Computed values

Lu2MnTiO6 [P21/c] / r²SCAN+U / r2SCAN+U BTE phonon MFP at 50% thermal conductivity accumulation at 300 K: 12.6 nm / four-phonon scattering fraction for heat-carrying modes at 300 K from the Boltzmann transport equation with r2SCAN+U: 18.0 % / fraction of bulk lattice thermal conductivity retained at a grain size of 50 nm (300 K, r2SCAN+U): 75.6 %